Calculated properties

formula & symmetry & theory & lowest optical phonon frequency at Γ (imaginary shown as negative) [cm⁻¹] \\
\hline
NaErSe2 & R-3m & DFT (r2SCAN) & 110.4 \\